Calculated properties

compound & space group & method & result \\
\hline
Sc6TaO12 & R-3 & PBEsol & cell volume (hexagonal axes, Z = 3) 645.5 Å³ \\
PdNiBa$_{2}$O$_{4}$ & P2$_{1}$/m & r²SCAN & unit cell volume (16 atoms) 279.2 Å³ \\
Eu$_{2}$H$_{3}$Cl & P$\bar{3}$m1 & GAM & conventional cell volume 105.6 Å³; number of atoms in the cell 6; volume per atom 17.60 Å³ \\
Ga5PSb4 & Imm2 & PBEsol & volume of the conventional unit cell 532.8 Å³; number of atoms in the cell 20 \\
InNiSc$_{2}$ & P4/mmm & LDA & volume of the unit cell (Z = 1) 70.60 Å³ \\
Sn$_{3}$KSbTe$_{5}$ & R3m & r²SCAN & unit cell volume (hexagonal axes, Z = 3) 1022 Å³ \\
NiBeS$_{2}$ & P$\bar{4}$m2 & r2SCAN+rVV10 & unit-cell volume (Z = 2) 119.4 Å³; volume per atom 14.93 Å³ \\
Hg$_{2}$BeTeSe$_{2}$ & Cmc2$_{1}$ & HSE06 & cell volume V 633.4 Å³; number of atoms in the cell 24 \\
ordered Hf$_{0.125}$Zr$_{0.125}$Ti$_{0.75}$N & P2/m & PBE & conventional cell volume 163.0 Å³; number of atoms in the cell 16 \\
W3Cr & Fm-3m & PBEsol & unit-cell volume (Z = 4) 234.4 Å³ \\
Fe4Ni & R-3m & r²SCAN & unit cell volume (hexagonal axes, 15 atoms) 174.8 Å³ \\
ReSSe & P$\bar{3}$m1 & PBE+D3(BJ) & cell volume 107.5 Å³; number of formula units Z 2 \\
Gd$_{2}$O$_{3}$ & R$\bar{3}$c & r²SCAN & unit cell volume (hexagonal axes, Z = 6) 459.0 Å³ \\
ordered In$_{0.25}$Ga$_{0.75}$Sb & Amm2 & PBE & unit cell volume 505.9 Å³; number of atoms in the cell 16 \\
Sc2MnRu2Sn & P-3m1 & r²SCAN & unit cell volume 100.3 Å³; number of atoms in the cell 6 \\
Sn$_{2}$Au$_{3}$AgPd$_{6}$ & Cm & r²SCAN & volume of the unit cell 397.9 Å³; number of atoms in the cell 24; volume per atom 16.58 Å³ \\
Cd$_{3}$Sc & P6$_{3}$/mmc & PET-OMat-S (machine-learned potential) & cell volume V (Z = 2) 173.8 Å³ \\
SrS$_{6}$ & C2/c & HSE06 & conventional cell volume 811.1 Å³; number of formula units Z 4 \\
Al$_{2}$NbTi$_{2}$ & Amm2 & PET-OMAD-S (machine-learned potential) & unit cell volume (Z = 2) 162.3 Å³; volume per atom 16.23 Å³ \\
MnK$_{3}$S$_{4}$ & Fmm2 & PBE & conventional cell volume (32 atoms) 917.8 Å³; volume per atom 28.68 Å³ \\
monoclinic Pb3(PO4)2 & C2/c & r2SCANh & unit-cell volume 742.6 Å³; number of formula units Z 4; volume per atom 14.28 Å³ \\
K3Ti2F9 & Cm & r2SCAN+U & cell volume (Z = 2) 439.3 Å³ \\
HfTiCN & I$\bar{4}$m2 & SevenNet-0 (machine-learned potential) & volume of the conventional unit cell 178.0 Å³; number of atoms in the cell 16 \\
Co$_{6}$VGe$_{6}$ & P6/mmm & PBEsol & volume of the conventional unit cell 160.4 Å³; number of atoms in the cell 13 \\